Calculated properties

TPSS gives Y3BiO in Pm-3m a calculated energy gap of 0.00 eV.